Computed values

Sr2Ti2As2OF2 (I4/mmm), He_i | r2SCAN | binding energy of a single interstitial He atom: -1.07 eV | lattice volume expansion due to a single helium interstitial: 7.4 Å3 | change in the cell's net magnetic moment due to a single helium interstitial: 0.00 Bohr magnetons